DFT results

SevenNet-l3i5+D3(BJ) (machine-learned potential) run on tetragonal As2Ga4NSb [I-4] finished: conventional cell volume = 324.9 Å³, number of atoms in the cell = 16
GGA-PBEsol run on tetragonal Cu4HfIn2Ti [P4/mmm] finished: conventional cell volume = 121.6 Å³, number of formula units Z = 1
r²SCAN run on monoclinic CaGeO5Os [C2/c] finished: conventional cell volume (Z = 4) = 394.2 Å³
r²SCAN+U run on triclinic NbNi2O5 [P1] finished: conventional cell volume (Z = 2) = 164.5 Å³
HISS run on beta-lead dioxide finished: conventional cell volume = 80.49 Å³, number of atoms in the cell = 6
optB86b-vdW run on Ge3Se4 [R-3m] finished: conventional cell volume (hexagonal axes) = 468.3 Å³, number of formula units Z = 3, volume per atom = 22.30 Å³
B3LYP run on monoclinic Br2CaH4Se2 [C2/m] finished: conventional cell volume = 504.8 Å³, number of formula units Z = 2, volume per atom = 28.05 Å³
GGA-PBEsol run on cubic Ga2OSZr6 [Fm-3m] finished: conventional cell volume (Z = 4) = 754.7 Å³
r²SCAN run on CsV3O8 [P21/m] finished: conventional cell volume = 353.3 Å³, number of atoms in the cell = 24
r²SCAN+rVV10 run on Er4Po3S4 [C2/m] finished: conventional cell volume (Z = 2) = 600.2 Å³
r²SCAN+U+rVV10 run on orthorhombic F19Fe10O [Amm2] finished: conventional cell volume = 717.0 Å³, number of atoms in the cell = 60
M06-SX run on hexagonal strontium oxide [P63/mmc] finished: conventional cell volume = 82.86 Å³, number of formula units Z = 2